Simulation summary

| Compound | Symmetry | Theory | Result |
|---|---|---|---|
| MoPt3Cu2 | P4/mmm | r2SCAN meta-GGA | cell volume (6 atoms) 84.31 Å³ |
| IrPtCu9Al | Imm2, no. 44 | MACE-MPA-0 (machine-learned potential) | cell volume 304.3 Å³; number of formula units Z 2 |